Calculated properties

When AgGeIrO6 in C2/c is calculated with r2SCAN meta-GGA, the bulk over shear modulus is 2.58, the longitudinal sound speed is 4.77 km/s, the transverse sound speed is 2.41 km/s, the mean sound speed is 2.70 km/s, the Debye temperature is 357 K and the minimum lattice thermal conductivity is 1.0 W/(m K). When P4/mbm Mo3B2(100) on Pmn21 AgCu2PS4(110) is calculated with r²SCAN+rVV10, the shortest distance across is 1.84 Å and the interface dipole is -0.60 eV. When triclinic MgCdCoAs<sub>2</sub>O<sub>8</sub> in P1, no. 1 is calculated with PBEsol+SOC, the largest spin moment on one atom is 2.567 μB and the largest orbital moment on one atom, in size is 0.151 μB. We ran r2SCAN meta-GGA on triclinic Gd<sub>2</sub>Zn(SO<sub>4</sub>)<sub>2</sub>(TeO<sub>3</sub>)<sub>2</sub> in P-1, no. 2 and found that its net magnetic moment is 0.67 μB/atom. We ran r²SCAN with HSE06 band edges on Sr on Ag's site in Ag2CdSiSe2S2 in C2 (in the growth that favours it most) and found that its formation energy with Fermi level at valence band top (charge +1) is 0.67 eV and its formation energy with Fermi level at valence band top (charge 0) is 2.36 eV. We ran r2SCAN meta-GGA on monoclinic Zr<sub>3</sub>Co<sub>2</sub>Si<sub>7</sub> in P2/m, no. 10 and found that its states at the Fermi level per eV per atom of its element (Zr 4d) is 0.58, its states at the Fermi level per eV per atom of its element (Co 3d) is 0.39 and its states at the Fermi level per eV per atom of its element (Si 3p) is 0.14. We ran HISS on monoclinic Ag<sub>2</sub>AuSb<sub>4</sub> in C2/m, no. 12 (+0.5% (001) biaxial strain) and found that its density of states within about 0.2 eV of the Fermi level is 0.407 states/eV per atom. We ran r²SCAN+rVV10 on single-layer MoS<sub>2</sub>/MoSi<sub>2</sub>(110) and found that its unrelaxed work of separation is 0.805 J/m², its spacing is 2.65 Å, its work function of the contact is 4.16 eV and its change of vacuum level on adding the sheet is 0.482 eV. We ran r2SCAN meta-GGA on orthorhombic Rh<sub>5</sub>Pt<sub>3</sub> in Cmmm, no. 65 and found that its interband ε2 (3 eV) is 14 and its interband ε2 (5 eV) is 3.9. When tetragonal CdZn<sub>2</sub>STe<sub>2</sub> in I-4m2, no. 119 (uniaxially strained by +3% along [001], zero transverse strain) is calculated with DD-PBE0, the calculated band gap is 1.47 eV. We ran r2SCAN meta-GGA on trigonal Co<sub>7</sub>Se<sub>8</sub> in P3<sub>1</sub>21, no. 152 and found that its shear modulus is 40.6 GPa, its Young's modulus is 106 GPa, its Poisson ratio is 0.30, its density is 7.23 g/cm³, its hydrostatic bulk modulus is 89.0 GPa and its universal anisotropy index is 0.07. When interstitial C in rock-salt magnesium monoxide is calculated with DD-RSH-CAM, the transition level above valence band (+1/0) is 4.12 eV, the transition level below conduction band (+1/0) is 4.45 eV, the transition level above valence band (0/-1) is 6.74 eV, the transition level below conduction band (0/-1) is 1.82 eV, the transition level above valence band (-1/-2) is 7.15 eV and the transition level below conduction band (-1/-2) is 1.41 eV. We ran HSE06 hybrid DFT on a (110)-oriented monoclinic C<sub>4</sub>H<sub>8</sub>CuN<sub>4</sub>O<sub>8</sub> surface in C2/c, no. 15 (O termination above H, from the bulk band edges) and found that its surface electron affinity is 4.11 eV. We ran r2SCAN meta-GGA on the (101) surface of Ti2Cu3 in I4/mmm (ending in Ti over Ti) and found that its work function is 3.69 eV. When O on Cl's site in DyAl3Cl12 in P3112 (site 6c at 0.28 0.13 0.38) is calculated with r²SCAN+rVV10 with HSE06 band edges, the unpaired electrons (charge +1) is 0.00, the unpaired electrons (charge 0) is 1 and the unpaired electrons (charge -1) is 0.00. When hexagonal Nb<sub>2</sub>RhGa<sub>3</sub> in P6<sub>3</sub>/mmc, no. 194 is calculated with r2SCAN meta-GGA, the permittivity at 633 nm (ε1) is 2.8 and the permittivity at 633 nm (ε2) is 20. When tetragonal RuRh<sub>8</sub> in I4/mmm, no. 139 is calculated with r2SCAN meta-GGA, the states at the Fermi level is 1.03 per eV per atom. We ran r²SCAN shifted to the HSE06 gap on cubic Na<sub>6</sub>SbO<sub>5</sub>I in F-43m, no. 216 and found that its refractive index at long wavelengths is 1.69, its electronic permittivity is 2.86, its refractive index at 589 nm is 1.74, its Abbe number is 16, its onset of direct absorption at 1 per μm is 2.98 eV and its calculated onset above band gap is 0.06 eV. When Pr2GaSbO7 in Imma is calculated with r2SCAN meta-GGA (remark: 4f levels left out), the energy above hull is 18 meV/atom, the density is 6.75 g/cm³ and the formation energy with spin-orbit coupling is -2.678 eV/atom. When Zr6CAs in R-3 is calculated with DFT-LDA, the volume is 19.0 Å³/atom. When hexagonal YPd<sub>2</sub>Al in P6<sub>3</sub>/mmc, no. 194 (at 6 gigapascals) is calculated with r2SCAN meta-GGA, the density of states within about 0.2 eV of the Fermi level is 0.529 states/eV per atom. We ran r2SCAN meta-GGA on Cu3ZnSi in R-3m and found that its elastic constant (C11) is 204 GPa, its elastic constant (C12) is 102 GPa, its elastic constant (C13) is 56.3 GPa, its elastic constant (C33) is 215 GPa, its elastic constant (C44) is 54.3 GPa and its elastic constant (C14) is -12.7 GPa. When silicon oxynitride glass (SiO<sub>1.581</sub>N<sub>0.279</sub>) is calculated with r²SCAN+rVV10 (remark: a learned potential made the glass), the density is 2.41 g/cm³. We ran r2SCAN meta-GGA on CaAg5In7 in Imm2 and found that its states at the Fermi level per eV per atom of its element (Ca 3d) is 0.33, its states at the Fermi level per eV per atom of its element (Ag 4d) is 0.045, its states at the Fermi level per eV per atom of its element (In 5s) is 0.11 and its states at the Fermi level per eV per atom of its element (In 5p) is 0.29. When tetragonal Sr<sub>2</sub>Ir<sub>4</sub>ZnSb<sub>3</sub> in P-4m2, no. 115 is calculated with r2SCAN meta-GGA, the states at the Fermi level per eV per atom of its element (Sr 4d) is 0.48, the states at the Fermi level per eV per atom of its element (Ir 5d) is 0.63, the states at the Fermi level per eV per atom of its element (Zn 3d) is 0.012, the states at the Fermi level per eV per atom of its element (Sb 5s) is 0.024 and the states at the Fermi level per eV per atom of its element (Sb 5p) is 0.52. We ran rVV10 on cubic UPt<sub>4</sub>Ag in F-43m, no. 216 and found that its volume is 18.4 Å³/atom. When orthorhombic La<sub>2</sub>MgPtSe<sub>5</sub> in Pmc2<sub>1</sub>, no. 26 is calculated with r²SCAN+rVV10, the volume is 25.1 Å³/atom. We ran r²SCAN+U on triclinic K<sub>5</sub>Np<sub>2</sub>F<sub>12</sub> in P-1, no. 2 and found that its nearest neighbours (Np–F) is 2.22 Å and its nearest neighbours (K–F) is 2.51 Å. When tetragonal Sr<sub>2</sub>Mg<sub>4</sub>InGe<sub>3</sub> in P-4m2, no. 115 is calculated with r2SCAN meta-GGA, the wavelength (dip in reflectance) is 630 nm and the reflectance (dip in reflectance) is 39 %. We ran r2SCAN meta-GGA on rhombohedral Pt<sub>2</sub>AlSn<sub>4</sub> in R-3m, no. 166 and found that its states at the Fermi level per eV per atom of its element (Pt 5d) is 0.12, its states at the Fermi level per eV per atom of its element (Al 3p) is 0.12, its states at the Fermi level per eV per atom of its element (Sn 5s) is 0.058 and its states at the Fermi level per eV per atom of its element (Sn 5p) is 0.21. We ran r2SCAN meta-GGA on tetragonal LaZrRh<sub>2</sub> in P4/mmm, no. 123 and found that its colour CIELAB (L*) is 77, its colour CIELAB (a*) is -1, its colour CIELAB (b*) is 9 and its colour CIELAB (C*) is 10. We ran r²SCAN with HSE06's shift on Ga<sub>0.61</sub>Si<sub>0.24</sub>In<sub>0.08</sub>Zn<sub>0.07</sub>O<sub>1.59</sub> glass (remark: a learned potential made the glass) and found that its calculated Tauc gap is 3.729 eV and its refractive index at 633 nm is 1.773.